{"compound": "Ba2Sr3Al6", "space_group": "P-6m2", "method": "DFT (r2SCAN)", "unit cell volume [Å³]": 333.6, "number of atoms in the cell": 11}